{"compound": "MoW2ReTe8", "space_group": "#6", "method": "PET-OMat-S (machine-learned potential)", "remark": "doubtful: it includes the strain energy of another functional's geometry", "energy of mixing ΔE_mix (reference states: W3MoTe8 and Re3MoTe8, both in space group Pm) [meV/atom]": -7.154}